Calculated properties

Compound; Symmetry; experimental value; Theory; Remark; Result
Li₂In₂GeS₆; Cc, no. 9; band gap = 3.45 eV; B3LYP; -; calculated smallest direct band-gap energy Eg,dir 3.43 eV
C₇H₆O₄; P1̄, no. 2; -; r2SCAN+rVV10; -; calculated smallest direct band-gap energy Eg,dir 2.59 eV
CsAgMnBr₄; P2₁/m, no. 11; -; HSE06; -; calculated smallest direct band-gap energy Eg,dir 3.84 eV
Bi₃ReO₈; Ia3̄, no. 206; -; HSE06; -; "calculated smallest direct band-gap energy Eg,dir 2.17 eV; calculated band gap including spin-orbit coupling 2.00 eV; crystal density 9.17 g cm⁻³; decomposition energy (negative if stable) 130 meV/atom"
NiPtSnO₆; P4₂nm, no. 102; -; HSE06; -; calculated smallest direct band-gap energy Eg,dir 0.58 eV
MoSb₄O₁₂; I4/mmm, no. 139; -; r2SCAN+U; -; "calculated smallest direct band-gap energy Eg,dir 2.41 eV; calculated band gap including spin-orbit coupling 2.27 eV"
calcium metasilicate (CaSiO₃); C2/m, no. 12; -; HSE06; -; "calculated smallest direct band-gap energy Eg,dir 6.69 eV; calculated band gap including spin-orbit coupling 6.66 eV"
SrIr₂As₂; P3₂21, no. 154; -; HSE06; -; "calculated smallest direct band-gap energy Eg,dir 0.51 eV; calculated band gap including spin-orbit coupling 0.36 eV; calculated minimum vertical band gap in the presence of SOC 0.41 eV"
SrMnSbF; P4/nmm, no. 129; -; GW (G0W0 from r2SCAN); -; "calculated smallest direct band-gap energy Eg,dir 1.66 eV; calculated band gap including spin-orbit coupling 1.40 eV; quasiparticle residue at the top of the valence band 0.73; QP weight at the CBM 0.70"
Ba₄GdCo₃O₁₂; Cm, no. 8; -; HSE06; -; calculated smallest direct band-gap energy Eg,dir 1.93 eV
Cs₂KNaSe₂; Ibam, no. 72; -; HSE06; -; "calculated smallest direct band-gap energy Eg,dir 3.14 eV; calculated band gap including spin-orbit coupling 2.96 eV; calculated minimum vertical band gap in the presence of SOC 3.05 eV"
KRhO2; R-3m; -; HSE06; -; "calculated smallest direct band-gap energy Eg,dir 3.55 eV; calculated band gap including spin-orbit coupling 3.27 eV"
Cs₃TbY₂S₆; C2/m, no. 12; -; HSE06; 4f levels left out; calculated smallest direct band-gap energy Eg,dir 3.37 eV
NaCmMo2O8; I-4; -; HSE06; -; "calculated smallest direct band-gap energy Eg,dir 4.66 eV; calculated band gap including spin-orbit coupling 4.16 eV"
Zn₈MoP₈Se₇S₁₆; Cm, no. 8; -; HSE06; -; calculated smallest direct band-gap energy Eg,dir 1.56 eV
TbTmCF₂; P3m1, no. 156; -; HSE06; 4f levels left out; calculated smallest direct band-gap energy Eg,dir 2.14 eV
CsYHgI6; C2; -; r2SCAN+rVV10; -; "calculated smallest direct band-gap energy Eg,dir 2.24 eV; calculated band gap including spin-orbit coupling 2.01 eV"
C₆H₈MnN₈O₄; Pnnm, no. 58; -; HSE06; -; calculated smallest direct band-gap energy Eg,dir 3.50 eV
Ag2Cu2O2(SeO3); P-1; -; r2SCAN+rVV10; -; calculated smallest direct band-gap energy Eg,dir 0.81 eV
Tl₂PrPmSe₄; P2/m, no. 10; -; HSE06; 4f levels left out; "calculated smallest direct band-gap energy Eg,dir 1.76 eV; calculated band gap including spin-orbit coupling 1.58 eV; calculated minimum vertical band gap in the presence of SOC 1.72 eV"
C18H8Cl4O2; C2/c; -; HSE06; -; "calculated smallest direct band-gap energy Eg,dir 3.91 eV; calculated band gap including spin-orbit coupling 3.71 eV"
barium nickel tantalate (Ba₃NiTa₂O₉); P3̄m1, no. 164; -; HSE06; -; "calculated smallest direct band-gap energy Eg,dir 5.16 eV; calculated band gap including spin-orbit coupling 4.83 eV"
Rb₃AgGe₄; Pmmn, no. 59; -; HSE06; -; "calculated smallest direct band-gap energy Eg,dir 1.84 eV; calculated band gap including spin-orbit coupling 1.38 eV"
calcium pyroniobate (Ca₂Nb₂O₇); C2/m, no. 12; Ca2Nb2O7 (phase not stated): band gap = 4.3 eV (powder); HSE06; -; "calculated smallest direct band-gap energy Eg,dir 5.80 eV; calculated band gap including spin-orbit coupling 5.70 eV"
CeTe₂Br₂; C2/m, no. 12; -; HSE06; -; calculated smallest direct band-gap energy Eg,dir 0.55 eV
NbBr5; P-1; -; r2SCAN0; -; calculated smallest direct band-gap energy Eg,dir 3.57 eV
SrHfGeO₅; C2/c, no. 15; -; HSE06; -; "calculated smallest direct band-gap energy Eg,dir 5.43 eV; calculated band gap including spin-orbit coupling 5.41 eV"
K₃LaNd₂O₆; C2/m, no. 12; -; HSE06; 4f levels left out; calculated smallest direct band-gap energy Eg,dir 5.15 eV
AgZn₂InTe₄; I4̄2m, no. 121; -; HSE06; -; "calculated smallest direct band-gap energy Eg,dir 1.53 eV; calculated band gap including spin-orbit coupling 1.25 eV; calculated minimum vertical band gap in the presence of SOC 1.25 eV"
C11H12NO5P; P21; -; HSE06; -; "calculated smallest direct band-gap energy Eg,dir 4.60 eV; calculated band gap including spin-orbit coupling 4.50 eV"
Tl₆In₃Br₁₄; P3, no. 143; -; HSE06; -; "calculated smallest direct band-gap energy Eg,dir 0.93 eV; calculated band gap including spin-orbit coupling 0.87 eV"
Ga₆SnTe₁₀; C2, no. 5; -; HSE06; -; "calculated smallest direct band-gap energy Eg,dir 1.34 eV; calculated band gap including spin-orbit coupling 1.10 eV; calculated minimum vertical band gap in the presence of SOC 1.21 eV"